Simulation summary

GGA-PBEsol run on CuInSn₂O₆ (copper indium tin oxide) (Amm2) finished: unit cell volume = 270.7 Å³, number of atoms in the cell = 20
GGA-PBE run on wurtzite SiGe (P6₃mc) finished: unit cell volume = 88.31 Å³, number of formula units Z = 2
r²SCAN+D3(BJ)-ATM run on Mo₂SSe₃ (P3m1) finished: unit cell volume = 120.3 Å³, number of formula units Z = 1
r²SCAN+rVV10 run on C8H12CuN18O6 (P-1) finished: unit cell volume = 427.9 Å³, number of atoms in the cell = 45, volume per atom = 9.510 Å³
PET-MAD-S 1.6 (machine-learned potential) run on ordered AlP₀.₂₅As₀.₇₅ (Pmm2) finished: unit cell volume (8 atoms) = 178.5 Å³
r²SCAN run on Cs₄CaCr₃I₁₂ (cesium calcium chromium iodide) (Im3̄) finished: unit cell volume (Z = 2) = 1636 Å³, volume per atom = 40.89 Å³
r²SCAN run on RbSrNb₂O₆ (rubidium strontium niobium oxide) (P4/mmm) finished: unit cell volume (Z = 1) = 131.4 Å³
r²SCAN run on Sc₂PdSi (scandium palladium silicide) (Pmmn) finished: unit cell volume = 148.9 Å³, number of atoms in the cell = 8, volume per atom = 18.61 Å³
PET-OMat-S (machine-learned potential) run on NiPtBi₂O₈ (nickel platinum bismuth oxide) (P2/m) finished: unit cell volume (Z = 1) = 153.1 Å³
r²SCAN run on Hf4InGaN2 (P-6m2) finished: unit cell volume = 127.7 Å³, number of formula units Z = 1, volume per atom = 15.96 Å³
r²SCAN run on Sc3MoN4 (P2/c) finished: unit cell volume = 174.4 Å³, number of atoms in the cell = 16
r²SCAN+rVV10 run on SrZnSb₂ (strontium zinc antimonide) (P4/nmm) finished: unit cell volume = 220.2 Å³, number of atoms in the cell = 8
PET-OMAD-S (machine-learned potential) run on Ti-Zn-Sn compound Ti₆ZnSn (Pm3̄) finished: unit cell volume = 130.8 Å³, number of formula units Z = 1
r²SCAN-L run on HfZrSbN (P6̄m2) finished: unit cell volume = 137.7 Å³, number of formula units Z = 2
DFT-LDA run on Mg (R3̄m) finished: unit cell volume (hexagonal axes) = 194.8 Å³, number of atoms in the cell = 9
r²SCAN run on K₂Sn₂PSb (P3m1) finished: unit cell volume = 198.9 Å³, number of formula units Z = 1
PET-OMAD-S (machine-learned potential) run on Cu₂HfS₃ (copper hafnium sulfide) (C2/m) finished: unit cell volume (24 atoms) = 428.8 Å³, volume per atom = 17.87 Å³
GGA-PBEsol run on Co-Cu-Al-In compound Co₆Cu₃AlIn₂ (C2/m) finished: unit cell volume = 296.1 Å³, number of formula units Z = 2
GFN1-xTB (tight binding) run on Pb₈SeSTe₆ (P1̄) finished: unit cell volume (16 atoms) = 455.6 Å³
DFT-LDA run on Hf-Ti-Rh compound Hf₂TiRh (P4/mmm) finished: unit cell volume = 68.40 Å³, number of atoms in the cell = 4
r²SCAN+D3 run on seligmannite PbCuAsS₃ finished: unit cell volume = 535.9 Å³, number of formula units Z = 4
LAK run on LiCuH2 (P4/mmm) finished: unit cell volume = 33.76 Å³, number of atoms in the cell = 4, volume per atom = 8.441 Å³
r²SCAN+U+rVV10 run on CrOF₂ (C2/c) finished: unit cell volume (16 atoms) = 176.0 Å³
r²SCAN run on La-V-Al compound LaVAl₂ (C2/m) finished: unit cell volume = 999.8 Å³, number of atoms in the cell = 48, volume per atom = 20.83 Å³